Simulation summary

ScMoO4Cl (space group C2/m); r2SCAN + spin-orbit coupling; valence-band spin splitting: 0.00 meV; valence-band spin-splitting constant: 0.00 eV Å; spin splitting of the conduction band: 0.00 meV; SOC-induced spin-splitting parameter α (conduction band): 0.00 eV Å
TiBr3 (space group P-1); r2SCAN+U+rVV10; mean local plus induced spin moment per Ti atom: 1 Bohr magnetons
LiAcUO5 (space group C2/c); DFT-r2SCAN; electron DOS mass mde: 22 m_e; Nc at 300 K: 2.6e+21 cm^-3; energy difference between the first and second conduction bands: 0.00 eV; hole effective mass mp*: 1.5 m_e; hole density-of-states effective mass: 1.9 m_e; effective density of states in the valence band at 300 K: 6.6e+19 cm^-3
C10H4I2 (space group P2_1/c); r2SCAN+rVV10 shifted to the HSE06 gap; refractive index at 589 nm nearly normal to the bc plane: 1.76; refractive index at 589 nm for light polarized along b: 2.24; refractive index at 3° from [001] at a wavelength of 589 nm: 2.50
MnTaO3F (space group P-1); r2SCAN+U; Pugh's ratio B/G: 2.72; speed of sound (longitudinal): 5.30 km s⁻¹; transverse elastic wave velocity vt: 2.63 km s⁻¹; mean sound velocity vm: 2.95 km s⁻¹; θD: 375 K; minimum lattice thermal conductivity: 1.1 W/m·K
Ag2CuAsS4 (space group I-4); DFT-r2SCAN; static dielectric constant ε0: 12
HgCd2Se3 (space group Cc); r2SCAN+rVV10 and r2SCAN; highest electromechanical coupling k² in the thickness-shear mode: 2.6 %; max. e31,f (clamped film): 0.31 C/m²; energy harvesting figure of merit in the optimum orientation: 0.8 GPa
CaAgPO4 (space group Cmcm); DFT-r2SCAN; high-frequency dielectric constant: 3.23; ionic part of the relative permittivity: 6.21; refraction index: 1.80; optical anisotropy Δn: 0.044; sub-bandgap reflectance: 0.081; electronic polarisability: 9.16 Å³ per formula unit
1L-Sb2Te3 supported on tin(100); r2SCAN+rVV10; unrelaxed W_sep: 0.440 J m⁻²; vertical distance between the monolayer and the surface: 3.178 Å; contact work function: 4.212 eV; change in vacuum level upon adsorption of the 2D material: 0.155 eV
Mo2Rh4Pt3 (space group C2/m); DFT-r2SCAN; average interband ε₂ between 800 and 2500 nm: 87
K7(O2)6Cl (space group R-3); DFT-r2SCAN; electron DOS mass mde: 7.7 m_e; Nc at 300 K: 5.3e+20 cm^-3; energy distance to the next-lowest conduction band with the same spin orientation: 0.00 eV; separation between Ec↑ and Ec↓: 3.85 eV; hole effective mass mp*: 25 m_e; hole density-of-states effective mass: 20 m_e
tetragonal Mn2NiGa (space group I-4m2); DFT-r2SCAN; main component Vzz of the EFG tensor at Ni: -0.28 ×10²¹ V/m²; quadrupole asymmetry parameter for nickel: 0.00; magnitude of e²qQ/h at the Ni site: 1.09 MHz; highest ν_NQR(Ni): 0.544 MHz; main component Vzz of the EFG tensor at Ga: 0.31 ×10²¹ V/m²; quadrupole asymmetry parameter for gallium: 0.00
body-centered tetragonal Ga; DFT (LDA); DOS within ~0.2 eV of EF: 0.356 states/eV per atom; Fermi-surface average of vF: 17.09 10⁵ m/s
Ba3Sc4O9 (space group R-3m); SevenNet-l3i5 (machine-learned potential); VRH shear modulus G: 60.15 GPa; Hill-averaged Young's modulus: 154.3 GPa; Voigt-Reuss-Hill Poisson ratio ν_VRH: 0.283; speed of sound (longitudinal, polycrystalline): 6.210 km s⁻¹; transverse elastic wave velocity in the polycrystal: 3.419 km s⁻¹; ΘD (elastic): 461.7 K
Hf2CoNi (space group Amm2); DFT-r2SCAN; average volume per atom: 16 Å^3/atom
Ti4MoAl3 (space group P4/mmm); SevenNet-l3i5 (machine-learned potential); elastic constant C44: 52.73 GPa; Voigt-Reuss-Hill Poisson ratio ν_VRH: 0.424